crystal	space group	case	theory	result
ZnIn$_2$GeN$_4$	I$\bar{4}$2m	-	a fit to the RPA's screening (on r²SCAN's bands)	inverse screening length 1.36 Å⁻¹
LaAlTe$_2$	Pm	under uniaxial strain of -1.2% in the [001] direction	r²SCAN+SOC	V/N 29.6 Å³ per atom